Formula & Symmetry & Theory & Result \\
\hline
YZnIn$_2$ & P4/nmm, No. 129 & PET-OMAD-S (machine-learned potential) & cell volume 179.1 Å³; number of formula units Z 2 \\
CaLu$_2$Ag$_2$S$_5$ & R3m, No. 160 & r2SCAN meta-GGA & unit-cell volume (hexagonal axes) 677.4 Å³; number of atoms in the cell 30; volume per atom 22.58 Å³ \\
Tl$_3$(SeO$_4$)F & P$\bar{4}$3m, No. 215 & r2SCAN meta-GGA & unit cell volume (Z = 1) 184.0 Å³ \\
MgTiSnO$_5$ & Cmc2$_1$, No. 36 & rigid-ion Morse (force field) & volume of the conventional unit cell (Z = 4) 393.2 Å³ \\
Al2NP & P3m1 & PBE+D3(BJ) & volume of the conventional unit cell 59.40 Å³; number of atoms in the cell 4; volume per atom 14.85 Å³ \\
CsMg$_3$CdP$_3$ & Pmm2, No. 25 & DFT (PBEsol) & conventional cell volume 197.3 Å³; number of atoms in the cell 8 \\
WPtNi$_4$Si$_6$ & P4mm, No. 99 & r2SCAN meta-GGA & volume of the conventional unit cell 149.4 Å³; number of atoms in the cell 12; volume per atom 12.45 Å³ \\
Bi$_2$Se$_3$ (bismuth(III) selenide) & C2/m, No. 12 & r2SCAN meta-GGA & cell volume V 1282 Å³; number of atoms in the cell 40 \\
Er$_3$Ga$_5$O$_{12}$ garnet & - & HSE06+D3 & volume of the conventional unit cell 1781 Å³; number of formula units Z 8 \\
C$_5$N & R$\bar{3}$c, No. 167 & r²SCAN+rVV10 & cell volume (hexagonal axes) 2061 Å³; number of formula units Z 36 \\
anti-CdI2-type tungsten semicarbide & - & SG4 & cell volume 37.06 Å³; number of atoms in the cell 3; volume per atom 12.36 Å³ \\
SnGe & P6$_3$mc, No. 186 & GFN1-xTB (tight binding) & unit cell volume 113.1 Å³; number of formula units Z 2 \\
InGaO3 & R3c & revPBE & cell volume V (hexagonal axes) 356.8 Å³; number of formula units Z 6 \\
wurtzite SiGe & - & DFT (PBEsol) & unit cell volume 84.83 Å³; number of formula units Z 2; volume per atom 21.21 Å³ \\
Fe$_2$CoPd$_5$ & Pbam, No. 55 & r2SCAN meta-GGA & unit cell volume (16 atoms) 222.2 Å³; volume per atom 13.89 Å³ \\
LuRh$_2$In & Fm$\bar{3}$m, No. 225 & r2SCAN meta-GGA & unit cell volume (16 atoms) 278.1 Å³ \\